Simulation summary

C4H8BNaO4 [C2/c, No. 15]; r²SCAN+rVV10; heat capacity at 50 K and constant volume 40 J/(mol K); heat capacity at 100 K and constant volume 79 J/(mol K); heat capacity at 200 K and constant volume 124 J/(mol K); heat capacity at 298 K and constant volume 167 J/(mol K); heat capacity at 600 K and constant volume 277 J/(mol K); heat capacity at 1000 K and constant volume 351 J/(mol K)
CuCrSnS4 [Imma]; r²SCAN; heat capacity at 50 K and constant volume 32.2 J/(mol K); heat capacity at 100 K and constant volume 83.3 J/(mol K); heat capacity at 200 K and constant volume 138.6 J/(mol K); heat capacity at 298 K and constant volume 156.1 J/(mol K); heat capacity at 600 K and constant volume 170.1 J/(mol K); heat capacity at 1000 K and constant volume 172.9 J/(mol K)
bismuth copper platinum oxide Bi2CuPtO6 [P21/c, No. 14]; r²SCAN; heat capacity at 50 K and constant volume 46 J/(mol K); heat capacity at 100 K and constant volume 96 J/(mol K); heat capacity at 200 K and constant volume 167 J/(mol K); heat capacity at 298 K and constant volume 202 J/(mol K); heat capacity at 600 K and constant volume 235 J/(mol K); heat capacity at 1000 K and constant volume 244 J/(mol K)
Y6AsO12 [R-3, No. 148]; r²SCAN; heat capacity at 50 K and constant volume 49 J/(mol K); heat capacity at 100 K and constant volume 154 J/(mol K); heat capacity at 200 K and constant volume 306 J/(mol K); heat capacity at 298 K and constant volume 378 J/(mol K); heat capacity at 600 K and constant volume 446 J/(mol K); heat capacity at 1000 K and constant volume 464 J/(mol K)
Zn2GeSiN4 [I-4]; r²SCAN; heat capacity at 50 K and constant volume 14.4 J/(mol K); heat capacity at 100 K and constant volume 48.0 J/(mol K); heat capacity at 200 K and constant volume 98.4 J/(mol K); heat capacity at 298 K and constant volume 132.8 J/(mol K); heat capacity at 600 K and constant volume 176.8 J/(mol K); heat capacity at 1000 K and constant volume 190.4 J/(mol K)
ordered W0.875Mo0.125 [R-3m, No. 166]; r²SCAN; heat capacity at 50 K and constant volume 5.6 J/(mol K); heat capacity at 100 K and constant volume 15.6 J/(mol K); heat capacity at 200 K and constant volume 22.0 J/(mol K); heat capacity at 298 K and constant volume 23.6 J/(mol K); heat capacity at 600 K and constant volume 24.6 J/(mol K); heat capacity at 1000 K and constant volume 24.8 J/(mol K)
vanadium nickel phosphide VNiP [Pnma, No. 62]; r²SCAN; heat capacity at 50 K and constant volume 7.2 J/(mol K); heat capacity at 100 K and constant volume 29.4 J/(mol K); heat capacity at 200 K and constant volume 55.5 J/(mol K); heat capacity at 298 K and constant volume 64.8 J/(mol K); heat capacity at 600 K and constant volume 72.0 J/(mol K); heat capacity at 1000 K and constant volume 73.8 J/(mol K)
LaAl(BO3)2 [R-3]; r²SCAN; heat capacity at 50 K and constant volume 23 J/(mol K); heat capacity at 100 K and constant volume 58 J/(mol K); heat capacity at 200 K and constant volume 116 J/(mol K); heat capacity at 298 K and constant volume 154 J/(mol K); heat capacity at 600 K and constant volume 210 J/(mol K); heat capacity at 1000 K and constant volume 232 J/(mol K)
K6IBr5 [C2/m]; r²SCAN+rVV10; heat capacity at 50 K and constant volume 173 J/(mol K); heat capacity at 100 K and constant volume 254 J/(mol K); heat capacity at 200 K and constant volume 287 J/(mol K); heat capacity at 298 K and constant volume 294 J/(mol K); heat capacity at 600 K and constant volume 298 J/(mol K); heat capacity at 1000 K and constant volume 299 J/(mol K)
Ca3AsBr3 [Pm-3m]; r²SCAN+rVV10; heat capacity at 50 K and constant volume 69.3 J/(mol K); heat capacity at 100 K and constant volume 126.7 J/(mol K); heat capacity at 200 K and constant volume 159.6 J/(mol K); heat capacity at 298 K and constant volume 167.3 J/(mol K); heat capacity at 600 K and constant volume 172.9 J/(mol K); heat capacity at 1000 K and constant volume 174.3 J/(mol K)
Sr3LaMn2W2O12 [P1, No. 1]; r²SCAN+U; heat capacity at 50 K and constant volume 84 J/(mol K); heat capacity at 100 K and constant volume 202 J/(mol K); heat capacity at 200 K and constant volume 340 J/(mol K); heat capacity at 298 K and constant volume 406 J/(mol K); heat capacity at 600 K and constant volume 470 J/(mol K); heat capacity at 1000 K and constant volume 488 J/(mol K)
ordered Mg0.75Zn0.25O [Pmmm, No. 47]; r²SCAN; heat capacity at 50 K and constant volume 2.0 J/(mol K); heat capacity at 100 K and constant volume 10.8 J/(mol K); heat capacity at 200 K and constant volume 29.0 J/(mol K); heat capacity at 298 K and constant volume 38.2 J/(mol K); heat capacity at 600 K and constant volume 46.4 J/(mol K); heat capacity at 1000 K and constant volume 48.6 J/(mol K)
BaSnP2Se8 [P-3]; r²SCAN+rVV10; heat capacity at 50 K and constant volume 131 J/(mol K); heat capacity at 100 K and constant volume 205 J/(mol K); heat capacity at 200 K and constant volume 259 J/(mol K); heat capacity at 298 K and constant volume 278 J/(mol K); heat capacity at 600 K and constant volume 294 J/(mol K); heat capacity at 1000 K and constant volume 298 J/(mol K)
silver titanium fluoride AgTiF6 [P-1, No. 2]; r²SCAN; heat capacity at 50 K and constant volume 42.4 J/(mol K); heat capacity at 100 K and constant volume 89.6 J/(mol K); heat capacity at 200 K and constant volume 143.2 J/(mol K); heat capacity at 298 K and constant volume 167.2 J/(mol K); heat capacity at 600 K and constant volume 190.4 J/(mol K); heat capacity at 1000 K and constant volume 196.0 J/(mol K)
Ba2MnTeSe2 [Pnma]; r²SCAN+rVV10; heat capacity at 50 K and constant volume 75.0 J/(mol K); heat capacity at 100 K and constant volume 119.4 J/(mol K); heat capacity at 200 K and constant volume 140.4 J/(mol K); heat capacity at 298 K and constant volume 145.2 J/(mol K); heat capacity at 600 K and constant volume 148.8 J/(mol K); heat capacity at 1000 K and constant volume 149.4 J/(mol K)
half-Heusler GdPdBi; r²SCAN+rVV10; heat capacity at 50 K and constant volume 37.5 J/(mol K); heat capacity at 100 K and constant volume 61.5 J/(mol K); heat capacity at 200 K and constant volume 71.1 J/(mol K); heat capacity at 298 K and constant volume 73.2 J/(mol K); heat capacity at 600 K and constant volume 74.4 J/(mol K); heat capacity at 1000 K and constant volume 74.7 J/(mol K)